Simulation summary

Calculations on CsPbCo2Br8 (R-3) with r²SCAN+U+rVV10 yield a cell volume V (hexagonal axes, 36 atoms) of 1162 Å³.
With PBEsol, we obtain for dysprosium orthovanadate (I4_1/amd, No. 141) a cell volume V (Z = 4) of 314.6 Å³.
With rVV10, we obtain for AgAlCOCl4 (P-1, No. 2) a conventional cell volume (Z = 2) of 382.3 Å³.
Calculations on LiFeCrOsO6 (R3) with r2SCAN yield a volume of the unit cell (hexagonal axes, Z = 3) of 301.8 Å³.
Calculations on FePb4 intermetallic (P4/mcc, No. 124) with WC yield a volume of the conventional unit cell of 263.9 Å³ and a number of atoms in the cell of 10.
With r2SCAN, we obtain for BiGaSO6 (P312, No. 149) a unit-cell volume of 101.4 Å³ and a number of atoms in the cell of 9.
With r2SCAN, we obtain for Ca3Sn2N2 (calcium tin nitride) (I4/mmm, No. 139) a unit-cell volume of 280.1 Å³ and a number of atoms in the cell of 14.
With r²SCAN-L, we obtain for boron monophosphide (P4_2/mnm, No. 136) a unit cell volume of 98.57 Å³, a number of atoms in the cell of 8 and a volume per atom of 12.32 Å³.
With r2SCAN, we obtain for elemental tantalum (Im-3m, No. 229) a unit cell volume of 36.30 Å³ and a number of atoms in the cell of 2.
With PBEsol, we obtain for thortveitite-type scandium digermanate a volume of the unit cell of 273.2 Å³, a number of atoms in the cell of 22 and a volume per atom of 12.42 Å³.
With Stillinger-Weber (force field), we obtain for CdZnS2 (cadmium zinc sulfide) (I-42d, No. 122) a volume of the conventional unit cell of 355.4 Å³, a number of formula units Z of 4 and a volume per atom of 22.21 Å³.
Calculations on Ti3Nb intermetallic (Pm-3m, No. 221) with PET-OMAD-S (machine-learned potential) yield a volume of the conventional unit cell of 67.73 Å³, a number of atoms in the cell of 4 and a volume per atom of 16.93 Å³.
Calculations on RhIn5 intermetallic (Pmma, No. 51) with r2SCAN yield a volume of the conventional unit cell of 272.0 Å³, a number of formula units Z of 2 and a volume per atom of 22.67 Å³.
Calculations on ErCu2As2 (erbium copper arsenide) (P-3m1, No. 164) with r2SCAN yield a unit-cell volume of 91.51 Å³ and a number of formula units Z of 1.
With HSE06, we obtain for α-titanium a cell volume V (2 atoms) of 34.37 Å³.
Calculations on RbSeO4 (P-1, No. 2) with r2SCAN (remark: doubtful: it relaxed to a cell whose proportions differ from the given one's by over 8%) yield a unit cell volume of 216.6 Å³, a number of atoms in the cell of 12 and a volume per atom of 18.05 Å³.